At the hybrid DFT (HSE06) level, beta-NaFeO2-type ZnGeN2 shows a total spin moment per formula unit of 0.00 μB.